GGA-PBEsol run on MgCuIn in F-43m finished: conventional cell volume (Z = 4) = 236.5 Å³, volume per atom = 19.71 Å³
GGA-PBEsol run on RbKZn2As2 in P-3m1 finished: volume of the unit cell = 160.9 Å³, number of formula units Z = 1
r²SCAN run on Ca3AlP3 in Cmce finished: cell volume V = 1310 Å³, number of atoms in the cell = 56, volume per atom = 23.39 Å³
r²SCAN run on KLaTe2 in R-3m, #166 finished: cell volume V (hexagonal axes) = 471.5 Å³, number of formula units Z = 3
r²SCAN run on Pd2PbSb in P-6m2, #187 finished: unit cell volume (4 atoms) = 85.00 Å³
r²SCAN run on NbMnAs2 in Pnma, #62 finished: cell volume V (Z = 4) = 266.9 Å³
OFR2 run on Ba2SrNa in P4mm, #99 finished: volume of the conventional unit cell = 218.1 Å³, number of atoms in the cell = 4
MACE-MPA-0 (machine-learned potential) run on NiFe in Pm-3m, #221 finished: cell volume V = 23.49 Å³, number of atoms in the cell = 2